Within r2SCAN, InCu2Ge (No. 11) is found to have an interband ε2 (3 eV) of 12 and an interband ε2 (5 eV) of 5.7.
Zn6Ba2Si3 (No. 189) was studied in r2SCAN, where its interband ε2 (3 eV) equals 19 and its interband ε2 (5 eV) equals 6.5.
Ni4NbMg (No. 216) was studied in r2SCAN, where its interband ε2 (3 eV) equals 18 and its interband ε2 (5 eV) equals 7.4.
Within r2SCAN, Nd2MgCu2 (P4/mbm) is found to have an interband ε2 (0.5 eV) of 82, an interband ε2 (0.75 eV) of 61, an interband ε2 (1 eV) of 40, an interband ε2 (1.25 eV) of 28, an interband ε2 (1.5 eV) of 19 and an interband ε2 (2 eV) of 14.
Within r2SCAN, CrMo3 (No. 65) is found to have an interband ε2 (3 eV) of 28 and an interband ε2 (5 eV) of 17.
Within r2SCAN, CuPdSrP2 (No. 119) is found to have an interband ε2 (3 eV) of 12 and an interband ε2 (5 eV) of 8.1.
Within r2SCAN, Mg4Au3Zn (P4/mmm) is found to have an interband ε2 (0.5 eV) of 65, an interband ε2 (0.75 eV) of 37, an interband ε2 (1 eV) of 40, an interband ε2 (1.25 eV) of 44, an interband ε2 (1.5 eV) of 37 and an interband ε2 (2 eV) of 10.
Within r2SCAN, Y5ScRh6 (Cmmm) is found to have an interband ε2 (3 eV) of 8.5 and an interband ε2 (5 eV) of 8.7.
Within r2SCAN, Ga4NiYb (No. 63) is found to have an interband ε2 (3 eV) of 16 and an interband ε2 (5 eV) of 6.8.
In4As3Te (I-42m) was studied in r²SCAN+rVV10, where its interband ε2 (0.5 eV) equals 5.1, its interband ε2 (0.75 eV) equals 2.7, its interband ε2 (1 eV) equals 0.99, its interband ε2 (1.25 eV) equals 0.41, its interband ε2 (1.5 eV) equals 0.32 and its interband ε2 (2 eV) equals 0.41.
Within r2SCAN, SnCu4Sr2Sb3 (No. 115) is found to have an interband ε2 (0.5 eV) of 86, an interband ε2 (0.75 eV) of 28, an interband ε2 (1 eV) of 16, an interband ε2 (1.25 eV) of 10, an interband ε2 (1.5 eV) of 6.7 and an interband ε2 (2 eV) of 6.7.
Au6ScY5 (No. 71) was studied in r2SCAN, where its interband ε2 (0.5 eV) equals 65, its interband ε2 (0.75 eV) equals 48, its interband ε2 (1 eV) equals 25, its interband ε2 (1.25 eV) equals 11, its interband ε2 (1.5 eV) equals 6.8 and its interband ε2 (2 eV) equals 6.7.
Within r2SCAN, Pd8Al2Si (C2/m) is found to have an interband ε2 (3 eV) of 11 and an interband ε2 (5 eV) of 5.9.
SnZnZr4C2 (No. 187) was studied in r2SCAN, where its interband ε2 (0.5 eV) equals 51, its interband ε2 (0.75 eV) equals 35, its interband ε2 (1 eV) equals 44, its interband ε2 (1.25 eV) equals 26, its interband ε2 (1.5 eV) equals 17 and its interband ε2 (2 eV) equals 16.
ZnMgCaSr (No. 99) was studied in r2SCAN, where its interband ε2 (3 eV) equals 5.2 and its interband ε2 (5 eV) equals 2.4.
Bi3Te2Se2 (No. 12) was studied in r²SCAN+rVV10, where its interband ε2 (0.5 eV) equals 22, its interband ε2 (0.75 eV) equals 17, its interband ε2 (1 eV) equals 7.0, its interband ε2 (1.25 eV) equals 7.2, its interband ε2 (1.5 eV) equals 6.4 and its interband ε2 (2 eV) equals 23.